Within r2SCAN, Y2VRu3 (P63/mmc) is found to have a Drude plasma frequency in the a direction of 2.6 eV and a Drude plasma energy ħω_p in the c direction of 2.7 eV.

Within r2SCAN, LaSn (Cmcm) is found to have a plasma frequency ωp of 2.9 eV, a Fermi velocity vF (rms) of 0.38 ×10⁶ m/s, a spin-summed density of states at the Fermi energy of 0.72 per eV per atom, an EPC constant λ of 0.37, an electron-phonon coupling parameter for transport of 0.43 and a λtr-weighted median phonon energy of 11 meV.

MgAlSi (Pnma) was studied in r2SCAN, where its plasma frequency ωp equals 5.7 eV, its Fermi velocity vF (rms) equals 0.93 ×10⁶ m/s, its spin-summed density of states at the Fermi energy equals 0.25 per eV per atom, its EPC constant λ equals 0.37, its electron-phonon coupling parameter for transport equals 0.37 and its λtr-weighted median phonon energy equals 23 meV.

Within PBEsol, Y2FeRu3 (R-3m) is found to have a majority-spin plasma energy of 2.6 eV, a majority-spin DOS at EF of 0.26 per eV per atom, an electron-phonon coupling strength in the majority-spin channel of 0.50, a transport e-ph coupling strength of majority-spin electrons of 0.41, an ωp for minority-spin electrons of 2.7 eV and a Fermi-level DOS of minority-spin electrons of 0.55 per eV per atom.

La6Pd13Zn4 (Im-3m) was studied in r2SCAN, where its plasma frequency ωp equals 2.7 eV, its Fermi velocity vF (rms) equals 0.38 ×10⁶ m/s, its logarithmic average phonon frequency ω_log equals 10 meV, its ħω̄_2 equals 12 meV, its EPC constant λ × second moment of the phonon energy ⟨ω²⟩ equals 35 meV² and its phonon energy at 50% of the integrated e-ph coupling strength λ equals 10 meV.

Within PBEsol+SOC, ScPdPt2 (P4/mmm) is found to have a Drude plasma frequency in the a direction of 4.3 eV and a Drude plasma energy ħω_p in the c direction of 4.1 eV.

Ti2Si (I4/mcm) was studied in r2SCAN, where its plasma frequency ωp equals 3.1 eV, its Fermi velocity vF (rms) equals 0.37 ×10⁶ m/s, its spin-summed density of states at the Fermi energy equals 0.42 per eV per atom, its EPC constant λ equals 0.23, its electron-phonon coupling parameter for transport equals 0.25 and its λtr-weighted median phonon energy equals 25 meV.

CsCl-type TiOs was studied in r2SCAN, where its plasma frequency ωp equals 4.2 eV, its Fermi velocity vF (rms) equals 0.77 ×10⁶ m/s, its logarithmic average phonon frequency ω_log equals 25 meV, its ħω̄_2 equals 30 meV, its EPC constant λ × second moment of the phonon energy ⟨ω²⟩ equals 75 meV² and its phonon energy at 50% of the integrated e-ph coupling strength λ equals 29 meV.

Within PBEsol+SOC, Zr6RuTe2 (P-62m) is found to have a plasma frequency ωp of 3.4 eV, a Fermi velocity vF (rms) of 0.35 ×10⁶ m/s, a logarithmic average phonon frequency ω_log of 14 meV, a ħω̄_2 of 16 meV, an EPC constant λ × second moment of the phonon energy ⟨ω²⟩ of 140 meV² and a phonon energy at 50% of the integrated e-ph coupling strength λ of 14 meV.

Within r2SCAN, inverse perovskite Sc3AlN is found to have a plasma frequency ωp of 3.1 eV, a Fermi velocity vF (rms) of 0.36 ×10⁶ m/s, a logarithmic average phonon frequency ω_log of 30 meV, a ħω̄_2 of 34 meV, an EPC constant λ × second moment of the phonon energy ⟨ω²⟩ of 220 meV² and a phonon energy at 50% of the integrated e-ph coupling strength λ of 28 meV.

SrLa2Ag3 (P4/mmm) was studied in r2SCAN, where its plasma frequency ωp equals 4.3 eV, its Fermi velocity vF (rms) equals 0.51 ×10⁶ m/s, its logarithmic average phonon frequency ω_log equals 6.6 meV, its ħω̄_2 equals 8.2 meV, its EPC constant λ × second moment of the phonon energy ⟨ω²⟩ equals 39 meV² and its phonon energy at 50% of the integrated e-ph coupling strength λ equals 6.6 meV.

Within PBEsol+SOC, Ir3Ge7-type Mo3Sb7 is found to have a plasma frequency ωp of 2.0 eV, a Fermi velocity vF (rms) of 0.18 ×10⁶ m/s, a logarithmic average phonon frequency ω_log of 14 meV, a ħω̄_2 of 16 meV, an EPC constant λ × second moment of the phonon energy ⟨ω²⟩ of 240 meV² and a phonon energy at 50% of the integrated e-ph coupling strength λ of 14 meV.

Within PBEsol+SOC, YScPt2Ga2 (P-3m1) is found to have a Drude plasma frequency in the a direction of 4.5 eV and a Drude plasma energy ħω_p in the c direction of 5.2 eV.

Within r2SCAN, Y3Pd20P6 (Fm-3m) is found to have a plasma frequency ωp of 2.9 eV, a Fermi velocity vF (rms) of 0.33 ×10⁶ m/s, a logarithmic average phonon frequency ω_log of 11 meV, a ħω̄_2 of 18 meV, an EPC constant λ × second moment of the phonon energy ⟨ω²⟩ of 170 meV² and a phonon energy at 50% of the integrated e-ph coupling strength λ of 11 meV.

Hf3Rh2In3 (P-62m) was studied in r2SCAN, where its plasma frequency ωp equals 3.7 eV, its Fermi velocity vF (rms) equals 0.50 ×10⁶ m/s, its logarithmic average phonon frequency ω_log equals 12 meV, its ħω̄_2 equals 14 meV, its EPC constant λ × second moment of the phonon energy ⟨ω²⟩ equals 61 meV² and its phonon energy at 50% of the integrated e-ph coupling strength λ equals 12 meV.

CaMg5Ga2 (Immm) was studied in r2SCAN, where its plasma frequency ωp equals 4.7 eV, its Fermi velocity vF (rms) equals 0.74 ×10⁶ m/s, its logarithmic average phonon frequency ω_log equals 16 meV, its ħω̄_2 equals 20 meV, its EPC constant λ × second moment of the phonon energy ⟨ω²⟩ equals 120 meV² and its phonon energy at 50% of the integrated e-ph coupling strength λ equals 17 meV.

YbIn2 (P63/mmc) was studied in r2SCAN, where its plasma frequency ωp equals 2.4 eV, its Fermi velocity vF (rms) equals 0.46 ×10⁶ m/s, its spin-summed density of states at the Fermi energy equals 0.28 per eV per atom, its EPC constant λ equals 0.09, its electron-phonon coupling parameter for transport equals 0.10 and its λtr-weighted median phonon energy equals 9.6 meV.

Within r2SCAN, LaNi2B2C (I4/mmm) is found to have a plasma frequency ωp of 4.6 eV, a Fermi velocity vF (rms) of 0.52 ×10⁶ m/s, a spin-summed density of states at the Fermi energy of 0.35 per eV per atom, an EPC constant λ of 0.32, an electron-phonon coupling parameter for transport of 0.36 and a λtr-weighted median phonon energy of 20 meV.

Within PBEsol, Y3Ru4Si12 (Cmce) is found to have a Drude plasma frequency in the a direction of 1.8 eV, a ħω_p,b of 2.0 eV and a Drude plasma energy ħω_p in the c direction of 2.0 eV.

Nb3P (P42/n) was studied in PBEsol, where its plasma frequency ωp equals 2.0 eV, its Fermi velocity vF (rms) equals 0.19 ×10⁶ m/s, its spin-summed density of states at the Fermi energy equals 0.70 per eV per atom, its EPC constant λ equals 0.52, its electron-phonon coupling parameter for transport equals 0.53 and its λtr-weighted median phonon energy equals 20 meV.

CaBe2Ge2-type GdIr2Si2 was studied in PBEsol, where its plasma energy of the carriers of each spin equals 2.7 eV, its Fermi-level DOS for each spin direction equals 0.26 per eV per atom, its electron–phonon coupling constant λ for each spin channel equals 0.58 and its transport EPC parameter in each spin channel equals 0.61.

ZrSn2 (Fddd) was studied in r2SCAN, where its plasma frequency ωp equals 4.7 eV, its Fermi velocity vF (rms) equals 0.77 ×10⁶ m/s, its spin-summed density of states at the Fermi energy equals 0.32 per eV per atom, its EPC constant λ equals 0.29, its electron-phonon coupling parameter for transport equals 0.30 and its λtr-weighted median phonon energy equals 15 meV.

Within PBEsol+SOC, HfCuSiAs (P4/nmm) is found to have a Drude plasma frequency in the a direction of 3.9 eV and a Drude plasma energy ħω_p in the c direction of 1.9 eV.

Within r2SCAN, SrRuB (P4/nmm) is found to have a plasma frequency ωp of 3.5 eV, a Fermi velocity vF (rms) of 0.45 ×10⁶ m/s, a logarithmic average phonon frequency ω_log of 18 meV, a ħω̄_2 of 29 meV, an EPC constant λ × second moment of the phonon energy ⟨ω²⟩ of 290 meV² and a phonon energy at 50% of the integrated e-ph coupling strength λ of 15 meV.

Y2HfN3 (P-3m1) was studied in PBEsol+SOC, where its plasma frequency ωp equals 5.3 eV, its Fermi velocity vF (rms) equals 0.88 ×10⁶ m/s, its spin-summed density of states at the Fermi energy equals 0.18 per eV per atom, its EPC constant λ equals 0.36, its electron-phonon coupling parameter for transport equals 0.42 and its λtr-weighted median phonon energy equals 51 meV.

CaCu5-type SrCu5 was studied in r2SCAN, where its Drude plasma frequency in the a direction equals 4.8 eV and its Drude plasma energy ħω_p in the c direction equals 7.5 eV.

Within PBEsol, Co (P4132) is found to have a majority-spin plasma energy of 4.0 eV, a majority-spin DOS at EF of 0.16 per eV per atom, an electron-phonon coupling strength in the majority-spin channel of 0.07, a transport e-ph coupling strength of majority-spin electrons of 0.069, an ωp for minority-spin electrons of 1.2 eV and a Fermi-level DOS of minority-spin electrons of 0.65 per eV per atom.

Within r2SCAN, ScNiGa2 (Cmcm) is found to have a Drude plasma frequency in the a direction of 4.9 eV, a ħω_p,b of 4.0 eV and a Drude plasma energy ħω_p in the c direction of 3.4 eV.

Within r2SCAN, Hf2GaSb3 (P-4m2) is found to have a Drude plasma frequency in the a direction of 4.8 eV and a Drude plasma energy ħω_p in the c direction of 2.1 eV.

Within r2SCAN, V4AuGaC2 (P-6m2) is found to have a plasma frequency ωp of 3.3 eV, a Fermi velocity vF (rms) of 0.34 ×10⁶ m/s, a logarithmic average phonon frequency ω_log of 28 meV, a ħω̄_2 of 39 meV, an EPC constant λ × second moment of the phonon energy ⟨ω²⟩ of 400 meV² and a phonon energy at 50% of the integrated e-ph coupling strength λ of 31 meV.

FeB-type HfSi was studied in r2SCAN, where its plasma frequency ωp equals 2.9 eV, its Fermi velocity vF (rms) equals 0.56 ×10⁶ m/s, its spin-summed density of states at the Fermi energy equals 0.18 per eV per atom, its EPC constant λ equals 0.14, its electron-phonon coupling parameter for transport equals 0.14 and its λtr-weighted median phonon energy equals 17 meV.

MgNi3Si6 (R-3m) was studied in r2SCAN, where its plasma frequency ωp equals 5.3 eV, its Fermi velocity vF (rms) equals 0.85 ×10⁶ m/s, its spin-summed density of states at the Fermi energy equals 0.21 per eV per atom, its EPC constant λ equals 0.26, its electron-phonon coupling parameter for transport equals 0.26 and its λtr-weighted median phonon energy equals 31 meV.